DFT results

PET-MAD-S 1.6 (machine-learned potential) predicts that Ni3Al5 (P4/mmm) has a cell volume V (Z = 1) of 102.0 Å³.
PBE gives AuReO₄ (I4₁/a) a cell volume V (24 atoms) of 374.8 Å³.
r2SCAN+D3(BJ) gives Bi₄SeTe₅ (C2/m) a cell volume V of 680.2 Å³ and a number of formula units Z of 2.
PBE gives CuSCN (Pbca) a cell volume V (32 atoms) of 537.9 Å³.
r2SCAN+rVV10 gives Au₅InSb (P4/mmm) a cell volume V of 139.5 Å³, a number of formula units Z of 1 and a volume per atom of 19.93 Å³.
HSE06 gives Ba₅Nb₂O₉ (I4/mmm) a cell volume V of 531.8 Å³, a number of formula units Z of 2 and a volume per atom of 16.62 Å³.
PBEsol predicts that Ti₄CdInC₂ (P6̄m2) has a cell volume V (Z = 1) of 117.0 Å³.
r2SCAN+rVV10 predicts that Sr₂BiTe₂ (Pmn2₁) has a cell volume V (20 atoms) of 736.6 Å³ and a volume per atom of 36.83 Å³.
HSE06 predicts that ZrNbPt12Sb2 (I4/mmm) has a cell volume V of 517.5 Å³ and a number of atoms in the cell of 32.
PBEsol gives PdSeS (P2₁/c) a cell volume V (12 atoms) of 236.3 Å³.
PBEsol predicts that ZrTi₃Mo₄Si₈ (C2) has a cell volume V of 478.6 Å³ and a number of formula units Z of 2.
r2SCAN predicts that SrSiTeO₆ (P6₃22) has a cell volume V (18 atoms) of 230.9 Å³ and a volume per atom of 12.83 Å³.
r2SCAN predicts that CsDyZnTe3 (Cmcm) has a cell volume V of 882.5 Å³ and a number of formula units Z of 4.
rSCAN gives GaTaO₄ (Cmmm) a cell volume V (Z = 2) of 130.7 Å³.
r2SCAN+rVV10 predicts that SnS₂ (R3̄m) has a cell volume V (hexagonal axes) of 209.7 Å³, a number of atoms in the cell of 9 and a volume per atom of 23.30 Å³.
r2SCAN0 predicts that chalcopyrite MgGeAs₂ has a cell volume V of 386.1 Å³ and a number of formula units Z of 4.